First-principles data

1. Cs$_{3}$WCl$_{7}$ in P4/mbm, no. 127: r2SCAN+U+rVV10 (remark: has imaginary modes; without LO-TO splitting) highest zone-center phonon 352 cm⁻¹